crystal, symmetry, case, method, remark, result
palmierite-type Ba3Nb2O8, -, "biaxial ε_∥ = -1%, (0001) plane", HSE06+BSE, -, electron–hole binding energy of the lowest direct excitonic state 1.239 eV; first bright exciton energy E_X 5.122 eV; refractive index n at 589 nm with electron-hole interaction 2.001
Ag2Au3, P4/m, -, r2SCAN meta-GGA, -, plasma energy ħω_p 7.64 eV; Fermi velocity v_F (rms) 12.2 ×10⁵ m/s; λ × ρ_0 10.7 ×10⁻¹⁶ Ω m²; minimum unscreened plasma frequency 7.55 eV; maximum plasma frequency 7.69 eV; resistivity scaling figure of merit ρλ for the best axis 10.4 ×10⁻¹⁶ Ω m²
Dy2O2(CN2), P-3m1, "(0001) slab, O-terminated, with Dy beneath", r2SCAN meta-GGA, -, surface energy 1.09 J/m^2
Y5Rh2Sn, I4/mcm, -, r2SCAN meta-GGA, -, Y 4d PDOS at E_F (states/eV/Y atom) 1.01; Rh 4d PDOS at E_F (states/eV/Rh atom) 0.38; Sn 5s PDOS at E_F (states/eV/Sn atom) 0.009; Sn 5p PDOS at E_F (states/eV/Sn atom) 0.36
MnGe3Br8, R-3m, -, r2SCAN+U+rVV10, -, separation of the two highest valence bands in the VBM spin channel 0.00 eV
Sr3Al3N5, P-1, -, r2SCAN meta-GGA, -, bulk modulus B_0 113 GPa
Tl3Pb2USe6, C2/m, -, r2SCAN+rVV10, -, net spin moment 0.00 μ_B/atom
Sr3Pt8In, R3m, -, r2SCAN meta-GGA, "metallic, and in good metals electrons carry most of the heat", B/G ratio 2.63; longitudinal wave velocity 3.88 km/s; shear-wave speed c_s 1.95 km/s; mean sound speed 2.18 km/s; Debye characteristic temperature 242 K; amorphous limit of the lattice thermal conductivity 0.60 W/(m·K)
Na3LaY2Se6, C2/m, -, r2SCAN+rVV10, -, 46 component of the elastic stiffness tensor in Voigt notation 5.4 GPa
a-Sn15Ge35As15Te35 (at.%), -, -, r2SCAN+rVV10, a learned potential made the glass; this method failed its lab check; its conductivities tend to be low, "thermal conductivity (Allen-Feldman, 300 K) 0.180 W/(m·K); thermal diffusivity a (T = 300 K) 0.131 mm²/s"
LaMg2Pt, Cmcm, -, r2SCAN meta-GGA, -, magnitude of the Mg quadrupole coupling constant 3.74 MHz; highest pure quadrupole resonance frequency of magnesium 1.03 MHz
Tl3Mg2USe6, C2/m, -, r2SCAN+rVV10, -, atomic volume 26.5 Å³/atom
ScFeSi2, Cmce, -, r2SCAN meta-GGA, -, mean Bader effective charge Q_B of Sc 1.50 e; mean Bader effective charge Q_B of Fe -0.35 e; mean Bader effective charge Q_B of Si -0.58 e
1T-SiTe2, -, -, r2SCAN+D4, -, sliding energy barrier 1.74 meV/Å²; interlayer sliding barrier (at the harder gap if there are two) 1.74 meV/Å²
Hf2Zr4Ti, C2/m, -, r2SCAN meta-GGA, -, density of states at the Fermi level with spin-orbit coupling 1.37 per eV per atom; atomisation energy per atom including spin-orbit effects 5.49 eV atom⁻¹
BaGeF6(11-20) [R-3m]/BaSnF6(11-20) [R-3] junction, -, -, r2SCAN+rVV10 with HSE06 band edges, -, valence band offset of BaGeF6 with respect to BaSnF6 0.616 eV; conduction band offset of BaGeF6 with respect to BaSnF6 1.42 eV
V6Ge2B, P-62m, -, r2SCAN meta-GGA, -, shortest V–B distance 2.20 Å; shortest V–Ge distance 2.56 Å
ScH2I3, P6_3/mmc, -, r2SCAN+rVV10, -, electron density-of-states effective mass 1.0 m_0; N_c at 300 K 2.6e+19 cm^-3; energy separation to the next conduction band 1.09 eV; hole mass 1.2 m_0; hole DOS mass m_dh 1.1 m_0; N_V (300 K) 3.1e+19 cm^-3
NbIrSi, F-43m, -, HSE06 hybrid DFT, without LO-TO splitting, highest phonon wavenumber at q = 0 (without LO–TO splitting) 295 cm^-1
CaIr2P2, P3_221, T = 600 K, r2SCAN meta-GGA, -, κ_L along a 2.0 W/(m·K); lattice contribution to the b-axis thermal conductivity 2.0 W/(m·K); c-axis lattice thermal conductivity 3.3 W/(m·K)
CoCrF7, C2/m, -, r2SCAN+U+rVV10, -, calculated density 3.83 g/cm^3; energy relative to competing phases 34 meV/atom
AlB2-type HfB2, P6/mmm, -3% uniaxial strain along [11-20], DFT (PBEsol), without LO-TO splitting, highest phonon wavenumber at q = 0 (without LO–TO splitting) 914 cm^-1
Ag4GaTe5, I4/m, -, r2SCAN+rVV10, -, plasma energy ħω_p 4.50 eV; Fermi velocity v_F (rms) 6.26 ×10⁵ m/s; λ × ρ_0 15.9 ×10⁻¹⁶ Ω m²; minimum unscreened plasma frequency 4.28 eV; maximum plasma frequency 4.92 eV; resistivity scaling figure of merit ρλ for the best axis 13.9 ×10⁻¹⁶ Ω m²
chalcopyrite BeCN2, I-42d, (102) surface, r2SCAN meta-GGA, -, surface energy 2.03 J/m^2